When cubic cadmium(II) selenide [F-43m, cubic] is calculated with WC, the unit cell volume is 227.4 Å³ and the number of atoms in the cell is 8.

When TiGa2Sn2 [Immm, orthorhombic] is calculated with r2SCAN meta-GGA, the unit-cell volume is 3397 Å³, the number of atoms in the cell is 160 and the volume per atom is 21.23 Å³.

When TaZrInGa [P4mm] is calculated with DFT (PBEsol), the unit cell volume is 74.02 Å³ and the number of atoms in the cell is 4.

When Rb2HgPdF6 [I4/m, tetragonal] is calculated with r2SCAN meta-GGA, the unit cell volume (20 atoms) is 358.6 Å³ and the volume per atom is 17.93 Å³.

We ran r2SCAN meta-GGA on Al2CrSe4 [I4/m, tetragonal] and found that its unit cell volume is 352.7 Å³, its number of atoms in the cell is 14 and its volume per atom is 25.19 Å³.

When K2CoPt2S4 [C2/m, monoclinic] is calculated with r2SCAN meta-GGA, the unit cell volume (Z = 2) is 418.7 Å³ and the volume per atom is 23.26 Å³.

When Ag2CdSnS2Se2 [Aem2, orthorhombic] is calculated with DFT (PBEsol), the volume of the unit cell is 821.2 Å³ and the number of formula units Z is 4.

When PbBiO(AsO4) [C2/m, monoclinic] is calculated with r2SCAN meta-GGA, the cell volume (Z = 4) is 482.6 Å³.

We ran r2SCAN meta-GGA on GdYO2 [P6_3/mmc, hexagonal] and found that its cell volume is 146.6 Å³ and its number of formula units Z is 2.

We ran r2SCAN meta-GGA on CoFe5O8 [R-3m, rhombohedral] and found that its cell volume V (hexagonal axes) is 434.3 Å³ and its number of atoms in the cell is 42.

When Na2LiPt3 [P63/mmc] is calculated with DFT (PBE), the cell volume V (12 atoms) is 213.8 Å³ and the volume per atom is 17.82 Å³.

When Mg8Ti3TaCO7N4 [P3m1, trigonal] is calculated with r2SCAN meta-GGA, the unit cell volume (24 atoms) is 229.9 Å³.

When Ir4Ni [R-3m, rhombohedral] is calculated with HSE06 hybrid DFT, the cell volume V (hexagonal axes) is 201.0 Å³, the number of atoms in the cell is 15 and the volume per atom is 13.40 Å³.

We ran HSEsol on AgBiCu15Ga8Al7Te32 [P-4, tetragonal] and found that its conventional cell volume is 1748 Å³, its number of atoms in the cell is 64 and its volume per atom is 27.31 Å³.

We ran PET-OMAD-S (machine-learned potential) on Mg2Sn5S5Se2 [R3m] and found that its unit cell volume (hexagonal axes, 42 atoms) is 949.7 Å³.

When Ga6Te3S2 [C2/m, monoclinic] is calculated with DFT (PBEsol), the unit cell volume is 477.8 Å³ and the number of atoms in the cell is 22.

When SrBaNI [P-6m2, hexagonal] is calculated with r2SCAN meta-GGA, the unit cell volume is 235.4 Å³, the number of formula units Z is 2 and the volume per atom is 29.42 Å³.

We ran r2SCAN meta-GGA on Zr2MoO7 [P2_1/c, monoclinic] and found that its volume of the conventional unit cell is 479.6 Å³ and its number of formula units Z is 4.

When CsRbS [P4/nmm, tetragonal] is calculated with r2SCAN+rVV10, the unit-cell volume (6 atoms) is 224.0 Å³ and the volume per atom is 37.34 Å³.

We ran PW91 on L12 Pt3Fe (remark: not the ground state) and found that its unit cell volume is 60.11 Å³ and its number of atoms in the cell is 4.

When Ba3ScS4Cl [I4/mcm, tetragonal] is calculated with DFT (PBE), the volume of the conventional unit cell (36 atoms) is 1034 Å³.

We ran r2SCAN meta-GGA on Pb3O2(SO4) [P21/m] and found that its unit cell volume (20 atoms) is 331.8 Å³.

When GaAlP2 [R3m, rhombohedral] is calculated with DFT (PBE), the unit cell volume (hexagonal axes) is 250.3 Å³ and the number of formula units Z is 3.

When FrScTe2 [P63/mmc] is calculated with r2SCANh, the unit-cell volume is 295.1 Å³, the number of formula units Z is 2 and the volume per atom is 36.89 Å³.